Compound  Space group  Theory  Result
cubic barium metatitanate  -  r2SCAN meta-GGA  conventional cell volume (Z = 1) 63.71 Å³
Mg₃SSeTe  Cm  HSE06 hybrid DFT  conventional cell volume (12 atoms) 326.8 Å³